Calculated properties

lead selenide PbSe (Cm, #8) | r²SCAN+rVV10 | Bader volume averaged over Pb sites: 27.1 Å³ | Bader volume averaged over Se sites: 32.4 Å³